Simulation summary

PBEsol predicts that LaCrGe3 [P63/mmc, No. 194] has a volume of the conventional unit cell of 184.0 Å³ and a number of atoms in the cell of 10.
optPBE-vdW predicts that GaGeSb [P-3m1] has a cell volume V (Z = 2) of 171.1 Å³ and a volume per atom of 28.52 Å³.
r2SCAN predicts that Ba5Zn5Ga2 [C2/m, No. 12] has a unit-cell volume of 794.6 Å³ and a number of atoms in the cell of 24.
PET-OMAD-S (machine-learned potential) gives SnZrI6 [R-3, No. 148] a unit cell volume (hexagonal axes) of 921.0 Å³ and a number of formula units Z of 3.
r2SCAN predicts that NiRhPt2 [Cmmm, No. 65] has a volume of the conventional unit cell (Z = 2) of 111.7 Å³ and a volume per atom of 13.96 Å³.
r²SCAN+rVV10 predicts that Th3C5 [C2, No. 5] has a unit cell volume of 263.0 Å³ and a number of formula units Z of 2.
PBEsol predicts that Ni9Al2Ge [P-3m1, No. 164] has a unit cell volume (12 atoms) of 131.0 Å³.
r2SCAN gives CaCdZnSb2 [P3m1, No. 156] a volume of the unit cell (Z = 1) of 136.6 Å³.
LC-ωPBE gives BeZnSi2SbP3 [P1, No. 1] a cell volume V of 151.5 Å³ and a number of atoms in the cell of 8.
r2SCAN predicts that GeSiO4 [P21/c, No. 14] has a unit cell volume of 102.5 Å³ and a number of formula units Z of 2.
PBE gives IrPtO4 [Cmmm, No. 65] a conventional cell volume of 133.7 Å³ and a number of atoms in the cell of 12.
PET-OMAD-S (machine-learned potential) predicts that Mo5Ge2Si3 [P4/mmm, No. 123] has a volume of the unit cell of 141.0 Å³ and a number of formula units Z of 1.
PET-OMAD-S+D3(BJ) (machine-learned potential) predicts that PbHgSeTe [P63mc, No. 186] has a volume of the unit cell (8 atoms) of 257.5 Å³.
CAM-B3LYP gives Cd3Zn3S2Te4 [P3m1, No. 156] a unit-cell volume (Z = 1) of 347.5 Å³.
MEAM (force field) predicts that MnCo [P-6m2, No. 187] has a conventional cell volume (Z = 1) of 22.98 Å³.
rigid-ion Morse (force field) predicts that strontium tin oxide (SrSnO3) [Cmcm, No. 63] has a unit-cell volume of 266.8 Å³, a number of formula units Z of 4 and a volume per atom of 13.34 Å³.
r2SCAN gives gallium orthotantalate (GaTaO4) [Cmmm, No. 65] a cell volume (12 atoms) of 130.5 Å³.
r2SCAN predicts that NaKCl2 [Cmcm, No. 63] has a cell volume V of 453.8 Å³, a number of formula units Z of 4 and a volume per atom of 28.36 Å³.
r2SCAN gives Mn2Co12P7 [R-3, No. 148] a cell volume V (hexagonal axes) of 721.3 Å³, a number of atoms in the cell of 63 and a volume per atom of 11.45 Å³.
PET-OMat-S (machine-learned potential) gives AgZnF3 [Pm-3m] a unit cell volume of 67.53 Å³ and a number of atoms in the cell of 5.
rVV10 predicts that WMo3Te8 [P-6m2, No. 187] has a unit cell volume of 319.1 Å³, a number of formula units Z of 1 and a volume per atom of 26.60 Å³.
PBEsol predicts that ordered Zn0.25Cd0.75Te [Pm-3m, No. 221] has a conventional cell volume of 206.7 Å³, a number of atoms in the cell of 8 and a volume per atom of 25.84 Å³.
r2SCAN predicts that ordered Hf0.5Zr0.5O2 [P21, No. 4] has a unit-cell volume (12 atoms) of 140.0 Å³.
PBE+D3 predicts that marcasite iron ditelluride [Pnnm, No. 58] has a cell volume V (Z = 2) of 123.4 Å³.